{"compound": "ZnBeSe2", "space_group": "P-4m2", "method": "r2SCAN", "electron band mass [m_e]": 0.26}